Calculations on Al2Ni6Tb3 in Im-3m with r2SCAN meta-GGA yield an energy above the convex hull of 0.0 meV/atom, a DOS at the Fermi level of 0.59 per eV per atom, a band-structure Sommerfeld coefficient γ_band of 15.4 mJ/(mol K²) and a mass density of 8.38 g/cc.
Calculations on Ru4AgGa5 in P4/mmm with r2SCAN meta-GGA yield an energy above the convex hull of 74 meV/atom, an energy of cohesion of 4.48 eV/atom, a DOS at the Fermi level of 0.63 per eV per atom, a band-structure Sommerfeld coefficient γ_band of 14.8 mJ/(mol K²) and a mass density of 10.16 g/cc.
Calculations on SrAu2Sn3 in C2/m with r2SCAN meta-GGA yield an energy above the convex hull of 66 meV/atom, an energy of cohesion of 3.49 eV/atom, a DOS at the Fermi level of 0.33 per eV per atom, a band-structure Sommerfeld coefficient γ_band of 4.62 mJ/(mol K²), a mass density of 8.94 g/cc and a spin-orbit-corrected formation energy per atom of -0.431 eV/atom.
With r2SCAN meta-GGA, we obtain for Ga2Zn8Ir in C2/m an energy above the convex hull of 69 meV/atom, an energy of cohesion of 2.32 eV/atom, a DOS at the Fermi level of 0.26 per eV per atom, a band-structure Sommerfeld coefficient γ_band of 6.7 mJ/(mol K²), a mass density of 8.45 g/cc and a spin-orbit-corrected formation energy per atom of -0.085 eV/atom.
Calculations on LuNiGa5 in P4/mmm (+1.5% biaxial strain in the (001) plane) with PBEsol+DMFT yield a Sommerfeld parameter γ of 6.132 mJ/(mol K²).
With r2SCAN meta-GGA, we obtain for Cu6Mg6Ca in Immm an energy above the convex hull of 42 meV/atom, an energy of cohesion of 2.83 eV/atom, a DOS at the Fermi level of 0.40 per eV per atom, a band-structure Sommerfeld coefficient γ_band of 12.3 mJ/(mol K²) and a mass density of 4.34 g/cc.
With r2SCAN meta-GGA, we obtain for RuMn5V6 in Immm an energy above the convex hull of 2 meV/atom, an energy of cohesion of 4.45 eV/atom, a DOS at the Fermi level of 0.50 per eV per atom, a band-structure Sommerfeld coefficient γ_band of 14.0 mJ/(mol K²) and a mass density of 7.04 g/cc.
With r²SCAN+rVV10, we obtain for VPd2Se6 in C2/m an energy above the convex hull of 41 meV/atom, an energy of cohesion of 3.80 eV/atom, a DOS at the Fermi level of 0.37 per eV per atom, a band-structure Sommerfeld coefficient γ_band of 7.92 mJ/(mol K²) and a mass density of 6.65 g/cc.
Calculations on SnNi2Sc2 in P4/mbm with r²SCAN, harmonic, at constant volume yield a molar heat capacity at constant volume at 298 K (harmonic, r²SCAN) of 118.5 J/(mol K).
With r2SCAN meta-GGA, we obtain for SnIrCa4 in C2/c an energy above the convex hull of 39 meV/atom, an energy of cohesion of 3.65 eV/atom, a DOS at the Fermi level of 0.60 per eV per atom, a band-structure Sommerfeld coefficient γ_band of 8.46 mJ/(mol K²), a mass density of 4.39 g/cc and a spin-orbit-corrected formation energy per atom of -0.520 eV/atom.
Calculations on Co4Y3Si4 in Immm with r2SCAN meta-GGA yield an energy above the convex hull of 72 meV/atom, an energy of cohesion of 5.20 eV/atom, a DOS at the Fermi level of 0.51 per eV per atom, a band-structure Sommerfeld coefficient γ_band of 13.3 mJ/(mol K²) and a mass density of 5.70 g/cc.
Calculations on GaRuMnTi in F-43m with r2SCAN meta-GGA yield an energy above the convex hull of 49 meV/atom, an energy of cohesion of 4.75 eV/atom, a DOS at the Fermi level of 0.45 per eV per atom, a band-structure Sommerfeld coefficient γ_band of 4.24 mJ/(mol K²) and a mass density of 8.11 g/cc.